Simulation summary

compound	symmetry	method	effective density of valence states at 300 K [per cm³]	distance to the next valence band of its spin [eV]	distance to the valence top of the other spin [eV]
CsYCoBr6	C2	r2SCAN+U+rVV10	2.4e+20	0.01	0.12